Simulation summary

1. GaBiTe (Cm): r2SCAN+rVV10 in-plane effective electron mass m*e,∥ 0.18 mₑ, DOS effective mass md* of the conduction band 0.42 mₑ, effective density of states at the conduction band edge at 300 K 6.9e+18 cm⁻³, energy separation between the two lowest conduction bands 0.65 eV, mh* 0.49 mₑ, hole effective mass parallel to the layers 0.78 mₑ
2. AgNaSe (P4/nmm): r2SCAN shifted to the HSE06 gap computed absorption onset relative to the band gap 0.03 eV, direct optical absorption onset E_onset at 10 μm⁻¹ 2.53 eV, direct optical absorption coefficient α at λ = 589 nm 6.8 per μm, ideal solar cell efficiency η (thickness L = 0.5 μm, direct absorption) 29.2 %
3. SnRhTa6 (Pm-3): r2SCAN meta-GGA electric field gradient Vzz at Ta -13.8 ×10²¹ V/m², η of the EFG at Ta 0.59, magnitude of e²qQ/h at the Ta site 1061 MHz, highest nuclear quadrupole resonance frequency of tantalum 219 MHz, electric field gradient Vzz at Rh 0.00 ×10²¹ V/m², electric field gradient Vzz at Sn 0.00 ×10²¹ V/m²
4. FeRuAl2 (P4/mmm): r2SCAN meta-GGA net magnetization 0.0 μ_B/atom
5. C4H12N2O8SeU (C2/m): r2SCAN+rVV10 4p orbital population per Se atom (occupied states) 2.1, Se 4p-band center vs. VBM (occupied states) -4.67 eV
6. Al2Ti6C (Fm-3m): r2SCAN meta-GGA unscreened intraband plasma energy 1.95 eV, lowest volume plasmon energy Ep 16.43 eV, solar absorptivity of the opaque material 46 %, T_lum (film thickness 10 nm) 23 %, average imaginary part of the interband relative permittivity (800–2500 nm) 35
7. Ca2ZnF6 (P21/c): r2SCAN meta-GGA Fröhlich α (electrons) 4.03, binding energy of the electron polaron 222 meV, effective mass of the electron polaron 1.5 mₑ, αh 26.5, average ħω_LO 52 meV
8. monoclinic Cu2SiS3: r2SCAN meta-GGA (remark: signs depend on the cell's orientation) 21 component of the linear electro-optic tensor r 1.82 pm/V, 62 component of the linear electro-optic tensor r 1.78 pm/V, 42 component of the linear electro-optic tensor r -1.74 pm/V, 11 component of the linear electro-optic tensor r -1.52 pm/V, 23 component of the linear electro-optic tensor r -1.30 pm/V, 31 component of the linear electro-optic tensor r 0.98 pm/V